crystal, symmetry, system, method, remark, result
TiCrC2, No. 160, constrained to the TiMoC2 lattice, MGGAC, -, N(E) within ~0.2 eV of EF 0.096 states/eV per atom
RuPtGa2, No. 123, -, vdW-DF3-opt1, -, N(E) within ~0.2 eV of EF 0.303 states/eV per atom; Fermi velocity averaged over the Fermi surface 5.440 10⁵ m/s
TiNiSi2, No. 129, -, WC, -, N(E) within ~0.2 eV of EF 0.731 states/eV per atom
Nb4Pt, No. 12, -, r2SCAN meta-GGA, -, N(E) within ~0.2 eV of EF 0.781 states/eV per atom
AuZn2Pd, No. 123, -, GGA-PBEsol, -, N(E) within ~0.2 eV of EF 0.313 states/eV per atom; Fermi velocity averaged over the Fermi surface 10.06 10⁵ m/s; Hill-averaged shear modulus GH 23.30 GPa; Hill-averaged Young's modulus 66.55 GPa; elastic stiffness constant C11 157.4 GPa; elastic stiffness constant C12 155.8 GPa
Ni2AuSn, F-43m, on the lattice of Ni2CuSn, LAK, -, N(E) within ~0.2 eV of EF 0.480 states/eV per atom; Fermi velocity averaged over the Fermi surface 7.179 10⁵ m/s; maximum spin magnetic moment on a single atom 0.000 Bohr magnetons
SrAu3, R-3m, -, HSE12s, -, N(E) within ~0.2 eV of EF 0.279 states/eV per atom; Fermi velocity averaged over the Fermi surface 9.137 10⁵ m/s
CdGaBiSe, No. 160, -, rSCAN, -, N(E) within ~0.2 eV of EF 0.029 states/eV per atom
BiIn2SbTe6, No. 8, -, DFT-LDA, -, N(E) within ~0.2 eV of EF 0.131 states/eV per atom
Nb5In, No. 123, (001)-plane biaxial strain: +3.6%, r2SCAN meta-GGA, -, N(E) within ~0.2 eV of EF 0.748 states/eV per atom; strain-induced change in total energy 37.03 meV/atom; average in-plane stress (tensile positive) 8.456 GPa
Ni7Co, R-3m, -, BEEF-vdW, -, N(E) within ~0.2 eV of EF 1.424 states/eV per atom; spin polarization ratio near the Fermi energy -74.07 %; maximum spin magnetic moment on a single atom 1.913 Bohr magnetons
TiWMn, No. 107, (110)-plane biaxial strain: +1%, mBEEF, doubtful: the cell may not be fully relaxed, N(E) within ~0.2 eV of EF 0.425 states/eV per atom; Fermi velocity averaged over the Fermi surface 5.341 10⁵ m/s
PbSnZnSe3, No. 107, -, HSEsol, -, N(E) within ~0.2 eV of EF 0.072 states/eV per atom
TaPt, No. 129, "+3% (100) biaxial strain, out-of-plane dimension fixed", PBEsol+SOC, -, N(E) within ~0.2 eV of EF 0.495 states/eV per atom; Fermi velocity averaged over the Fermi surface 5.347 10⁵ m/s
LaAl3, No. 59, -, vdW-DF2, -, N(E) within ~0.2 eV of EF 0.395 states/eV per atom; structural energy difference relative to the P63/mmc form 58.99 meV/atom
Pt5GaAs, No. 123, -, OFR2, -, N(E) within ~0.2 eV of EF 0.158 states/eV per atom
Ti2Ta2N3, No. 139, -, r2SCAN meta-GGA, -, N(E) within ~0.2 eV of EF 0.475 states/eV per atom
BaRhPb3, No. 107, -, BEEF-vdW, -, N(E) within ~0.2 eV of EF 0.516 states/eV per atom
CoNi2Si6, No. 139, -, DFT-LDA, -, N(E) within ~0.2 eV of EF 0.156 states/eV per atom
GeSe, P63/mmc, at 1 GPa, MS2, -, N(E) within ~0.2 eV of EF 0.145 states/eV per atom
TiMnIrPt, No. 47, constrained to the TiMnCoPt lattice, r2SCAN-L, -, N(E) within ~0.2 eV of EF 0.806 states/eV per atom; Fermi velocity averaged over the Fermi surface 3.928 10⁵ m/s; spin polarization ratio near the Fermi energy -29.65 %; maximum spin magnetic moment on a single atom 2.588 Bohr magnetons
PdAu2Sn4(110) surface, No. 12, 11.7 Å slab, r2SCAN meta-GGA, -, N(E) within ~0.2 eV of EF 0.397 states/eV per atom
NbRh2Al, No. 225, -, r2SCAN+rVV10, -, N(E) within ~0.2 eV of EF 1.211 states/eV per atom; Fermi velocity averaged over the Fermi surface 2.198 10⁵ m/s
La3Ga2Ge4(001) surface, No. 12, 8.5 Å slab, r2SCAN meta-GGA, -, N(E) within ~0.2 eV of EF 0.441 states/eV per atom